Computed values

Within r²SCAN+rVV10, Ta4RhFe3 (space group P4/mmm) is found to have a unit-cell volume (8 atoms) of 117.8 Å³.
InGaP2 (space group P-42c) was studied in DFT-r2SCAN, where its cell volume V equals 365.6 Å³, its number of atoms in the cell equals 16 and its volume per atom equals 22.85 Å³.
Gd2V2O2Se3 (space group C2/m) was studied in DFT-r2SCAN, where its unit-cell volume equals 329.2 Å³, its number of formula units Z equals 2 and its volume per atom equals 18.29 Å³.
AgGeTeI (space group Pmn2_1) was studied in r²SCAN+D4, where its cell volume (8 atoms) equals 247.8 Å³.
LaRhTl4Si2 (space group P4/mmm) was studied in r²SCAN+SOC, where its unit-cell volume equals 189.6 Å³ and its number of formula units Z equals 1.
Within DFT-r2SCAN, Bi3Te2S2 (space group C2/m) is found to have a cell volume (Z = 2) of 469.5 Å³.
La7OsCl12 (space group R-3) was studied in r²SCAN+rVV10, where its volume of the unit cell (hexagonal axes, Z = 3) equals 1929 Å³.
Within Stillinger-Weber (force field), HgZnSe2 (space group P63mc) is found to have a volume of the conventional unit cell (8 atoms) of 202.2 Å³.
ZrZn2Ge (space group P4/mmm) was studied in DFT-PBEsol, where its volume of the conventional unit cell equals 64.35 Å³, its number of formula units Z equals 1 and its volume per atom equals 16.09 Å³.
Within DFT-PBE, Nb2MnSi6 (space group C222) is found to have a cell volume V (18 atoms) of 248.3 Å³ and a volume per atom of 13.79 Å³.
Within vdW-DF3-opt1, Zn2HgN6F6 (space group C2/m) (remark: doubtful: the cell isn't fully relaxed) is found to have a unit cell volume (30 atoms) of 437.2 Å³.
Sr2SnGeO6 (space group R-3) was studied in DFT-r2SCAN, where its unit cell volume (hexagonal axes) equals 363.0 Å³ and its number of atoms in the cell equals 30.